Simulation summary

Calculations on MnCo2Ge (Fm-3m) (+1% biaxial strain in the (111) plane) with r2SCAN yield a V/N of 11.7 Å3/atom.